{"formula": "MgGa2Se2S2", "sg": "R-3m", "case": "at 300 K", "xc": "r²SCAN+rVV10", "median free path ℓ of the phonons that carry heat [nm]": 75, "median speed of heat-carrying phonons [km/s]": 2.4, "median phonon scattering time for heat-carrying modes [ps]": 30}
{"formula": "ZnCuAgSiTe₄", "sg": "I-4", "case": "temperature: 300 K", "xc": "r²SCAN+rVV10", "median free path ℓ of the phonons that carry heat [nm]": 71, "median speed of heat-carrying phonons [km/s]": 1.7, "median phonon scattering time for heat-carrying modes [ps]": 37}
{"formula": "Ca₂MgB₂O₆", "sg": "C2/m", "case": "temperature: 300 K", "xc": "r²SCAN", "median free path ℓ of the phonons that carry heat [nm]": 6.3, "median speed of heat-carrying phonons [km/s]": 4.0, "median phonon scattering time for heat-carrying modes [ps]": 1.4}
{"formula": "defect chalcopyrite CdIn2Te4", "sg": "I-4", "case": "at 600 K", "xc": "r²SCAN+rVV10", "median free path ℓ of the phonons that carry heat [nm]": 26, "median speed of heat-carrying phonons [km/s]": 1.4, "median phonon scattering time for heat-carrying modes [ps]": 16}
{"formula": "L-Mg₂NF", "case": "temperature: 600 K", "xc": "r²SCAN", "median free path ℓ of the phonons that carry heat [nm]": 21, "median speed of heat-carrying phonons [km/s]": 5.2, "median phonon scattering time for heat-carrying modes [ps]": 4.2}
{"formula": "HgMgSe₂", "sg": "P1", "case": "temperature: 300 K", "xc": "r²SCAN+rVV10", "median free path ℓ of the phonons that carry heat [nm]": 5.2, "median speed of heat-carrying phonons [km/s]": 1.4, "median phonon scattering time for heat-carrying modes [ps]": 4.3}
{"formula": "Ba4PdP2", "sg": "I-42d", "case": "at 600 K", "xc": "r²SCAN+rVV10", "median free path ℓ of the phonons that carry heat [nm]": 11, "median speed of heat-carrying phonons [km/s]": 1.6, "median phonon scattering time for heat-carrying modes [ps]": 6.1}
{"formula": "HoTlTe₂", "sg": "R-3m", "case": "temperature: 300 K", "xc": "r²SCAN+rVV10", "median free path ℓ of the phonons that carry heat [nm]": 16, "median speed of heat-carrying phonons [km/s]": 1.4, "median phonon scattering time for heat-carrying modes [ps]": 10}
{"formula": "Zn3MnFe8O16", "sg": "P-4m2", "case": "at 600 K", "xc": "r²SCAN+U", "median free path ℓ of the phonons that carry heat [nm]": 71, "median speed of heat-carrying phonons [km/s]": 3.6, "median phonon scattering time for heat-carrying modes [ps]": 14}
{"formula": "L10-ordered GaMn", "case": "temperature: 600 K", "xc": "r²SCAN", "median free path ℓ of the phonons that carry heat [nm]": 5.4, "median speed of heat-carrying phonons [km/s]": 2.4, "median phonon scattering time for heat-carrying modes [ps]": 2.2}
{"formula": "ZnSr₂P₂", "sg": "Cmc2₁", "case": "temperature: 300 K", "xc": "r²SCAN+rVV10", "median free path ℓ of the phonons that carry heat [nm]": 9.6, "median speed of heat-carrying phonons [km/s]": 2.3, "median phonon scattering time for heat-carrying modes [ps]": 4.7}
{"formula": "brownmillerite-type GaMnCa₂O₅", "sg": "Pnma", "case": "temperature: 600 K", "xc": "r²SCAN+U", "median free path ℓ of the phonons that carry heat [nm]": 7.5, "median speed of heat-carrying phonons [km/s]": 3.4, "median phonon scattering time for heat-carrying modes [ps]": 2.2}
{"formula": "ZnCd₂Te₂Se", "sg": "Cmc2₁", "case": "temperature: 300 K", "xc": "r²SCAN+rVV10", "median free path ℓ of the phonons that carry heat [nm]": 150, "median speed of heat-carrying phonons [km/s]": 1.6, "median phonon scattering time for heat-carrying modes [ps]": 80}
{"formula": "RuBiO₄", "sg": "Pc", "case": "temperature: 300 K", "xc": "r²SCAN", "median free path ℓ of the phonons that carry heat [nm]": 7.6, "median speed of heat-carrying phonons [km/s]": 2.2, "median phonon scattering time for heat-carrying modes [ps]": 4.1}
{"formula": "PbK₂O₃", "sg": "Pnma", "case": "temperature: 300 K", "xc": "r²SCAN", "median free path ℓ of the phonons that carry heat [nm]": 9.0, "median speed of heat-carrying phonons [km/s]": 1.9, "median phonon scattering time for heat-carrying modes [ps]": 4.6}
{"formula": "MoMg₃O₆", "sg": "R-3", "case": "temperature: 300 K", "xc": "r²SCAN", "median free path ℓ of the phonons that carry heat [nm]": 21, "median speed of heat-carrying phonons [km/s]": 3.9, "median phonon scattering time for heat-carrying modes [ps]": 4.2}